* Cs2KNaSe2 in Ibam: r2SCAN with spin–orbit coupling valence-band spin splitting Δ_v 0.00 meV, k-linear spin-splitting coefficient of the valence band 0.00 eV Å, conduction band spin-splitting energy 0.00 meV, coefficient α of the linear-in-k spin splitting in the conduction band 0.00 eV Å
* Li2GeO3 in C2/m: r2SCAN with spin–orbit coupling valence-band spin splitting Δ_v 0.00 meV, k-linear spin-splitting coefficient of the valence band 0.00 eV Å, conduction band spin-splitting energy 0.00 meV, coefficient α of the linear-in-k spin splitting in the conduction band 0.00 eV Å
* Cs3Rb3Zn2O5 in Cm: r2SCAN with spin–orbit coupling valence-band spin splitting Δ_v 0.00 meV, conduction band spin-splitting energy 0.00 meV
* C4H3BrClN3 in P21/c: r2SCAN with spin–orbit coupling valence-band spin splitting Δ_v 0.00 meV, k-linear spin-splitting coefficient of the valence band 0.00 eV Å, conduction band spin-splitting energy 0.00 meV, coefficient α of the linear-in-k spin splitting in the conduction band 0.00 eV Å
* ScIn(AsO4)2 in I-4m2: r2SCAN with spin–orbit coupling valence-band spin splitting Δ_v 0.00 meV, conduction band spin-splitting energy 0.00 meV
* BaV2O6 in C2/m: r2SCAN with spin–orbit coupling valence-band spin splitting Δ_v 0.00 meV, k-linear spin-splitting coefficient of the valence band 0.00 eV Å, conduction band spin-splitting energy 0.00 meV, coefficient α of the linear-in-k spin splitting in the conduction band 0.00 eV Å
* VOF3 in Cm: r2SCAN with spin–orbit coupling valence-band spin splitting Δ_v 1 meV, conduction band spin-splitting energy 1 meV
* C8H9BrF3NO in P1: r2SCAN with spin–orbit coupling valence-band spin splitting Δ_v 0.00 meV, conduction band spin-splitting energy 0.00 meV
* KOH in P21/c: r2SCAN with spin–orbit coupling valence-band spin splitting Δ_v 0.00 meV, k-linear spin-splitting coefficient of the valence band 0.00 eV Å, conduction band spin-splitting energy 0.00 meV, coefficient α of the linear-in-k spin splitting in the conduction band 0.00 eV Å
* NaBiCrMoO8 in I-4: r2SCAN with spin–orbit coupling valence-band spin splitting Δ_v 19 meV, conduction band spin-splitting energy 79 meV
* C12H8Br2O in Ccc2: r2SCAN with spin–orbit coupling valence-band spin splitting Δ_v 0.00 meV, conduction band spin-splitting energy 0.00 meV
* K2LaCl5 in Pnma: r2SCAN with spin–orbit coupling valence-band spin splitting Δ_v 0.00 meV, k-linear spin-splitting coefficient of the valence band 0.00 eV Å, conduction band spin-splitting energy 0.00 meV, coefficient α of the linear-in-k spin splitting in the conduction band 0.00 eV Å
* LiHF2 in R-3m: r2SCAN with spin–orbit coupling valence-band spin splitting Δ_v 0.00 meV, k-linear spin-splitting coefficient of the valence band 0.00 eV Å, conduction band spin-splitting energy 0.00 meV, coefficient α of the linear-in-k spin splitting in the conduction band 0.00 eV Å
* FePS in P21/c: r2SCAN with spin–orbit coupling valence-band spin splitting Δ_v 0.00 meV, k-linear spin-splitting coefficient of the valence band 0.00 eV Å, conduction band spin-splitting energy 0.00 meV, coefficient α of the linear-in-k spin splitting in the conduction band 0.00 eV Å
* Rb2MgThTe4 in P2/m: r2SCAN with spin–orbit coupling valence-band spin splitting Δ_v 0.00 meV, k-linear spin-splitting coefficient of the valence band 0.00 eV Å, conduction band spin-splitting energy 0.00 meV, coefficient α of the linear-in-k spin splitting in the conduction band 0.00 eV Å
* YAgW2O8 in P1: r2SCAN with spin–orbit coupling valence-band spin splitting Δ_v 61 meV, k-linear spin-splitting coefficient of the valence band 0.19 eV Å, conduction band spin-splitting energy 23 meV
* NaTlThCl6 in P-31c: r2SCAN with spin–orbit coupling valence-band spin splitting Δ_v 0.00 meV, k-linear spin-splitting coefficient of the valence band 0.00 eV Å, conduction band spin-splitting energy 0.00 meV, coefficient α of the linear-in-k spin splitting in the conduction band 0.00 eV Å
* Ag3TaS4 in Pmn21: r2SCAN with spin–orbit coupling valence-band spin splitting Δ_v 0.00 meV, k-linear spin-splitting coefficient of the valence band 0.12 eV Å, conduction band spin-splitting energy 8 meV, coefficient α of the linear-in-k spin splitting in the conduction band 0.17 eV Å
* KZn4As3 in R-3m: r2SCAN with spin–orbit coupling valence-band spin splitting Δ_v 0.00 meV, k-linear spin-splitting coefficient of the valence band 0.00 eV Å, conduction band spin-splitting energy 0.00 meV, coefficient α of the linear-in-k spin splitting in the conduction band 0.00 eV Å
* MgS in Pmmn: r2SCAN with spin–orbit coupling valence-band spin splitting Δ_v 0.00 meV, k-linear spin-splitting coefficient of the valence band 0.00 eV Å, conduction band spin-splitting energy 0.00 meV, coefficient α of the linear-in-k spin splitting in the conduction band 0.00 eV Å
* BaGeSe3 in P21/c: r2SCAN with spin–orbit coupling valence-band spin splitting Δ_v 0.00 meV, k-linear spin-splitting coefficient of the valence band 0.00 eV Å, conduction band spin-splitting energy 0.00 meV, coefficient α of the linear-in-k spin splitting in the conduction band 0.00 eV Å
* RbLiHg2Cl6 in R-3: r2SCAN with spin–orbit coupling valence-band spin splitting Δ_v 0.00 meV, k-linear spin-splitting coefficient of the valence band 0.00 eV Å, conduction band spin-splitting energy 0.00 meV, coefficient α of the linear-in-k spin splitting in the conduction band 0.00 eV Å
* BSeF in P3m1: r2SCAN with spin–orbit coupling valence-band spin splitting Δ_v 0.00 meV, conduction band spin-splitting energy 3 meV, coefficient α of the linear-in-k spin splitting in the conduction band 0.22 eV Å
* RbSn in I41/acd: r2SCAN with spin–orbit coupling valence-band spin splitting Δ_v 0.00 meV, k-linear spin-splitting coefficient of the valence band 0.00 eV Å, conduction band spin-splitting energy 0.00 meV, coefficient α of the linear-in-k spin splitting in the conduction band 0.00 eV Å
* ZnIn2SnCl6 in P1: r2SCAN with spin–orbit coupling valence-band spin splitting Δ_v 14 meV, conduction band spin-splitting energy 140 meV
* Sr2CaAlO4F in Fmmm: r2SCAN with spin–orbit coupling valence-band spin splitting Δ_v 0.00 meV, k-linear spin-splitting coefficient of the valence band 0.00 eV Å, conduction band spin-splitting energy 0.00 meV, coefficient α of the linear-in-k spin splitting in the conduction band 0.00 eV Å
* C16H19BrO3 in P-1: r2SCAN with spin–orbit coupling valence-band spin splitting Δ_v 0.00 meV, k-linear spin-splitting coefficient of the valence band 0.00 eV Å, conduction band spin-splitting energy 0.00 meV, coefficient α of the linear-in-k spin splitting in the conduction band 0.00 eV Å
* Tl2CeCu2S4 in C2/m: r2SCAN with spin–orbit coupling valence-band spin splitting Δ_v 0.00 meV, k-linear spin-splitting coefficient of the valence band 0.00 eV Å, conduction band spin-splitting energy 0.00 meV, coefficient α of the linear-in-k spin splitting in the conduction band 0.00 eV Å
* BaCaSi in Pnma: r2SCAN with spin–orbit coupling valence-band spin splitting Δ_v 0.00 meV, k-linear spin-splitting coefficient of the valence band 0.00 eV Å, conduction band spin-splitting energy 0.00 meV, coefficient α of the linear-in-k spin splitting in the conduction band 0.00 eV Å
* Ca2AlO3Cl in P4/nmm: r2SCAN with spin–orbit coupling valence-band spin splitting Δ_v 0.00 meV, k-linear spin-splitting coefficient of the valence band 0.00 eV Å, conduction band spin-splitting energy 0.00 meV, coefficient α of the linear-in-k spin splitting in the conduction band 0.00 eV Å
* SnPTe3 in Pc: r2SCAN with spin–orbit coupling valence-band spin splitting Δ_v 66 meV, conduction band spin-splitting energy 30 meV
* CsNa2LiCl4 in Cmcm: r2SCAN with spin–orbit coupling valence-band spin splitting Δ_v 0.00 meV, k-linear spin-splitting coefficient of the valence band 0.00 eV Å, conduction band spin-splitting energy 0.00 meV, coefficient α of the linear-in-k spin splitting in the conduction band 0.00 eV Å